At the r²SCAN+rVV10 level, Tl2AgAlCl6 (P-3m1) shows an electrons per atom (filled shells, Cl 3p) of 5.5 and a band centre from the valence band top (filled shells, Cl 3p) of -2.61 eV.

At the DFT (r2SCAN) level, the (11-20) facet of W2RuIr4Cu (P3m1) (slab thickness = 5.5 Å) shows a mean distance to the nearest neighbour of 2.542 Å, a distance between the film's outermost nuclei of 3.964 Å and a shortest distance between two atoms of 2.498 Å.